First-principles data

Task: estimate the r²SCAN result for Co3Cr [I4/mmm].
Answer: E_above_hull 173 meV/atom, cohesive energy 4.24 eV atom⁻¹, density of states at the Fermi energy 0.93 per eV per atom, bare Sommerfeld coefficient 8.72 mJ/(mol K²) and volumetric mass density 8.53 g/cc

Q: What does PBEsol+DMFT give for FeGe2 [I4/mcm] (+0.8% biaxial strain in the (110) plane)?
A: The Sommerfeld constant is 33.63 mJ/(mol K²).

Q: What does PBEsol+DMFT give for Ni3Sb [Pm-3m]?
A: The Sommerfeld constant is 15.324 mJ/(mol K²).

Task: estimate the r²SCAN result for RhMnCsAs2 [I-4m2].
Answer: E_above_hull 84 meV/atom, cohesive energy 3.61 eV atom⁻¹, density of states at the Fermi energy 0.36 per eV per atom, bare Sommerfeld coefficient 4.20 mJ/(mol K²) and volumetric mass density 6.06 g/cc

Task: estimate the PBEsol+DMFT result for SnNi7 [P-6m2].
Answer: Sommerfeld constant 96.56 mJ/(mol K²)

Task: estimate the PBEsol+DMFT result for MnLiN [Pmn21].
Answer: Sommerfeld constant 20.091 mJ/(mol K²)

Task: estimate the r²SCAN result for CuAl8 [I4/mmm].
Answer: E_above_hull 54 meV/atom, cohesive energy 3.64 eV atom⁻¹, density of states at the Fermi energy 0.34 per eV per atom, bare Sommerfeld coefficient 7.20 mJ/(mol K²) and volumetric mass density 3.36 g/cc

Q: What does r²SCAN give for Mg14FeZn [Amm2]?
A: The E_above_hull is 89 meV/atom, the cohesive energy is 1.81 eV atom⁻¹, the density of states at the Fermi energy is 0.40 per eV per atom, the bare Sommerfeld coefficient is 15.2 mJ/(mol K²) and the volumetric mass density is 2.28 g/cc.

Task: estimate the r²SCAN result for Al2Cu4ZrSr [P-6m2].
Answer: E_above_hull 79 meV/atom, cohesive energy 4.04 eV atom⁻¹, density of states at the Fermi energy 0.37 per eV per atom, bare Sommerfeld coefficient 6.88 mJ/(mol K²) and volumetric mass density 5.66 g/cc

Task: estimate the r²SCAN result for FeZr3B7 [Cmcm].
Answer: E_above_hull 74 meV/atom, cohesive energy 6.76 eV atom⁻¹, density of states at the Fermi energy 0.27 per eV per atom, bare Sommerfeld coefficient 7.2 mJ/(mol K²) and volumetric mass density 6.12 g/cc

Task: estimate the r²SCAN result for Be3AuRh2 [P4/mmm].
Answer: E_above_hull 12 meV/atom, cohesive energy 4.84 eV atom⁻¹, density of states at the Fermi energy 0.19 per eV per atom, bare Sommerfeld coefficient 2.70 mJ/(mol K²), volumetric mass density 10.58 g/cc and SOC-corrected formation energy -0.558 eV atom⁻¹

Task: estimate the r²SCAN result for YSc [C2/m].
Answer: E_above_hull 39 meV/atom, cohesive energy 4.03 eV atom⁻¹, density of states at the Fermi energy 1.02 per eV per atom, bare Sommerfeld coefficient 4.78 mJ/(mol K²) and volumetric mass density 3.83 g/cc

Q: What does r²SCAN give for Cu2Rh4Y2B [I4/mmm]?
A: The E_above_hull is 0.0 meV/atom, the cohesive energy is 5.56 eV atom⁻¹, the density of states at the Fermi energy is 0.21 per eV per atom, the bare Sommerfeld coefficient is 4.50 mJ/(mol K²) and the volumetric mass density is 9.07 g/cc.

Task: estimate the r²SCAN result for LaFe2Al5 [Immm].
Answer: E_above_hull 83 meV/atom, cohesive energy 4.19 eV atom⁻¹, density of states at the Fermi energy 0.42 per eV per atom, bare Sommerfeld coefficient 7.92 mJ/(mol K²) and volumetric mass density 4.55 g/cc

Task: estimate the r²SCAN result for Cu3Y4Sb8 [I-42m].
Answer: E_above_hull 5 meV/atom, cohesive energy 3.98 eV atom⁻¹, density of states at the Fermi energy 0.28 per eV per atom, bare Sommerfeld coefficient 9.8 mJ/(mol K²), volumetric mass density 7.01 g/cc and SOC-corrected formation energy -0.744 eV atom⁻¹

Q: What does r²SCAN give for InBiO4 [P2/c]?
A: The constant-volume heat capacity at 50 K is 21.6 J/(mol K), the constant-volume heat capacity at 100 K is 52.8 J/(mol K), the constant-volume heat capacity at 200 K is 95.4 J/(mol K), the constant-volume heat capacity at 298 K is 118.2 J/(mol K), the constant-volume heat capacity at 600 K is 139.8 J/(mol K) and the constant-volume heat capacity at 1000 K is 145.8 J/(mol K).